Calculated properties

| Formula | Symmetry | Functional | Remark | Magnetic moment [μB per formula unit] |
|---|---|---|---|---|
| GaV$_4$Te$_8$ | F$\bar{4}$3m, No. 216 | DFT-PBEsol | - | 5.00 |
| Co$_3$CrBi$_4$O$_{12}$ | R3, No. 146 | DFT-r2SCAN | another spin order may be lower | 2.4 |
| MnPd2F6 | C2/m | r2SCANh | - | 0.00 |
| γ-BeLi$_2$SiO$_4$ | - | DFT-PBE | - | 0.00 |
| TcCs$_2$NCl$_5$ | I4mm, No. 107 | r2SCAN+rVV10 | - | 0.00 |
| GaInNi$_2$O$_5$ | P6$_3$/mmc, No. 194 | r2SCAN+U | - | 0.00 |
| InCdSr | P6$_3$/mmc, No. 194 | DFT-r2SCAN | - | 0.00 |
| YNi4Al | Cmmm | DFT-r2SCAN | - | 0.00 |